K3Al2As3 in P21/m, Mn on Al's site, in the growth that favours it most / r²SCAN+rVV10 with HSE06 band edges / formation energy at the VBM for charge state -2 3.59 eV
Fe₂Pd in Cmmm, No. 65 / DFT (PBEsol) / DOS near EF (about ±0.2 eV) 0.981 states/eV per atom / spin polarization near EF -70.29 % / Hill-averaged shear modulus GH 53.20 GPa / aggregate Young's modulus Y (VRH) 146.1 GPa / largest atomic spin magnetic moment 2.800 μB / Poisson's ratio νH in the Hill approximation 0.373
LiNbO3-type lithium tantalate / hybrid DFT (HSE06) / theoretical direct band gap 5.45 eV [lab value: smallest direct gap 4.9 eV (298 K)]
Ni₅Cr(PO₄)₆ in R3, No. 146 / r²SCAN+U / B/G 2.17 / longitudinal elastic wave velocity (vl) 7.01 km s⁻¹ / transverse speed of sound 3.74 km s⁻¹ / mean sound speed 4.18 km s⁻¹ / Debye temperature TD 549 K / minimum lattice thermal conductivity 1.6 W m⁻¹ K⁻¹
amorphous Al₀.₄₅La₀.₃₂Hf₀.₂₃O₁.₆₁₅ / r²SCAN+rVV10 (remark: a learned potential made the glass; this method failed its lab check; its conductivities tend to be low) / κAF(600 K) 0.899 W m⁻¹ K⁻¹
zinc blende mercury selenide in F4̄3m, No. 216, Sn_Se, dopant: Sn, 25% / DFT (r2SCAN) / lattice constant a 6.289 Å / avg. dopant–NN distance (4 neighbors) 2.746 Å / relative change in mean atomic volume 5.203 %
La₃InSb in Fmmm, No. 69 / r²SCAN+rVV10 / ⟨V_Bader⟩(La) 27.6 Å^3 / ⟨V_Bader⟩(In) 38.7 Å^3 / ⟨V_Bader⟩(Sb) 38.3 Å^3
TiVO₄(101̄) surface in P2₁/c, No. 14, top layer 2 O, then TiV, from the bulk band edges / hybrid DFT (HSE06) / surface electron affinity 5.87 eV